Computed values

Within GGA-PBE, NbCo2Ga (space group P4/mmm) is found to have a unit-cell volume of 51.95 Å³ and a number of atoms in the cell of 4.